[r2SCAN meta-GGA] intermetallic CaAuIn (space group Pnma): Bader partial charge averaged over Ca sites = 1.41 e, Bader partial charge averaged over Au sites = -1.47 e, Bader partial charge averaged over In sites = 0.06 e
[r2SCAN meta-GGA] intermetallic Sc3MgZn8 (space group P3m1): Bader partial charge averaged over Sc sites = 1.45 e, Bader partial charge averaged over Mg sites = 1.53 e, Bader partial charge averaged over Zn sites = -0.73 e